Computed values

[r²SCAN] Nb12AuAl3 (No. 47): energy above the hull (EAH) = 23 meV atom⁻¹, cohesive energy per atom = 5.92 eV per atom, D(E_F) = 1.37 per eV per atom, unrenormalised electronic heat capacity coefficient = 51.7 mJ/(mol K²), theoretical density = 8.26 g/cm^3, DFT+SOC formation energy = -0.221 eV per atom
[PBEsol+DMFT] marcasite-type RuN2, (001) face, 4.0-Å-thick slab: Sommerfeld constant = 5.001 mJ/(mol K²)
[r²SCAN+rVV10] rock-salt LiI: isochoric molar heat capacity at 50 K = 22.8 J/(mol K), isochoric molar heat capacity at 100 K = 37.2 J/(mol K), isochoric molar heat capacity at 200 K = 45.8 J/(mol K), isochoric molar heat capacity at 298 K = 48.0 J/(mol K), isochoric molar heat capacity at 600 K = 49.4 J/(mol K), isochoric molar heat capacity at 1000 K = 49.8 J/(mol K) [measured: heat capacity = 51.04 J/(mol K) (298 K)]
[r²SCAN] Ni9AlGe2 (No. 123): energy above the hull (EAH) = 0.0 meV atom⁻¹, cohesive energy per atom = 4.74 eV per atom, D(E_F) = 0.58 per eV per atom, unrenormalised electronic heat capacity coefficient = 16.6 mJ/(mol K²), theoretical density = 8.81 g/cm^3
[r²SCAN] TaCr2B6 (No. 191): energy above the hull (EAH) = 22 meV atom⁻¹, cohesive energy per atom = 6.26 eV per atom, D(E_F) = 0.23 per eV per atom, unrenormalised electronic heat capacity coefficient = 4.95 mJ/(mol K²), theoretical density = 7.71 g/cm^3, DFT+SOC formation energy = -0.469 eV per atom
[r²SCAN] YPd6Ga (No. 123): energy above the hull (EAH) = 26 meV atom⁻¹, cohesive energy per atom = 4.61 eV per atom, D(E_F) = 0.57 per eV per atom, unrenormalised electronic heat capacity coefficient = 10.80 mJ/(mol K²), theoretical density = 10.38 g/cm^3
[r²SCAN] Sr3InRhO6 (No. 167): lattice vibrational entropy at 50 K = 15 J/(mol K), lattice vibrational entropy at 100 K = 65 J/(mol K), lattice vibrational entropy at 200 K = 168 J/(mol K), lattice vibrational entropy at 298 K = 252 J/(mol K), lattice vibrational entropy at 600 K = 425 J/(mol K), lattice vibrational entropy at 1000 K = 560 J/(mol K)
[r²SCAN] PdPtAgGa (No. 99): energy above the hull (EAH) = 38 meV atom⁻¹, cohesive energy per atom = 4.32 eV per atom, D(E_F) = 0.26 per eV per atom, unrenormalised electronic heat capacity coefficient = 2.48 mJ/(mol K²), theoretical density = 13.01 g/cm^3, DFT+SOC formation energy = -0.424 eV per atom
[r²SCAN+U] Zn4MnO5 (No. 156): lattice vibrational entropy at 50 K = 18 J/(mol K), lattice vibrational entropy at 100 K = 63 J/(mol K), lattice vibrational entropy at 200 K = 151 J/(mol K), lattice vibrational entropy at 298 K = 224 J/(mol K), lattice vibrational entropy at 600 K = 378 J/(mol K), lattice vibrational entropy at 1000 K = 501 J/(mol K)
[r²SCAN, harmonic] Zr2Au (C2/m), element: Au: first phonon band gap edge ratio from r2SCAN (upper/lower, 1 when there is no gap) = 1, zero-point energy (r2SCAN) = 23.8 meV atom⁻¹, r2SCAN vibrational entropy at 298 K = 121.5 J/(mol K), average vibrational frequency of Au (r2SCAN) = 71 cm^-1, r²SCAN average force constant of gold = 68 N/m, square root of the one-axis MSD of gold atoms at 0 K calculated with the r²SCAN functional = 0.03689 angstrom
[r²SCAN+rVV10] amorphous Si39N36C25 at 3.017 g/cm³ (remark: a learned potential made the glass): vibrational entropy at 300 K = 1.147 k_B per atom, zero-point energy (ZPE) = 114 meV atom⁻¹
[PBEsol+DMFT] Pt2Co3Cu3 (No. 166), (1,1) superlattice: Sommerfeld constant = 200.72 mJ/(mol K²)
[r²SCAN] Ca2Au15Sn2 (No. 166): energy above the hull (EAH) = 35 meV atom⁻¹, cohesive energy per atom = 3.54 eV per atom, D(E_F) = 0.33 per eV per atom, unrenormalised electronic heat capacity coefficient = 14.8 mJ/(mol K²), theoretical density = 14.14 g/cm^3, DFT+SOC formation energy = -0.283 eV per atom
[PBEsol+DMFT] Mn4AlSnC2 (No. 187) (remark: not the ground state): Sommerfeld constant = 96.08 mJ/(mol K²)
[r²SCAN] ordered PdSn0.5Si0.5 (No. 26): energy above the hull (EAH) = 84 meV atom⁻¹, cohesive energy per atom = 4.46 eV per atom, D(E_F) = 0.26 per eV per atom, unrenormalised electronic heat capacity coefficient = 1.24 mJ/(mol K²), theoretical density = 8.62 g/cm^3, DFT+SOC formation energy = -0.424 eV per atom
[r²SCAN+rVV10] CsAuO (I4/mmm): isochoric molar heat capacity at 50 K = 36.0 J/(mol K), isochoric molar heat capacity at 100 K = 49.2 J/(mol K), isochoric molar heat capacity at 200 K = 60.9 J/(mol K), isochoric molar heat capacity at 298 K = 66.9 J/(mol K), isochoric molar heat capacity at 600 K = 72.3 J/(mol K), isochoric molar heat capacity at 1000 K = 73.8 J/(mol K)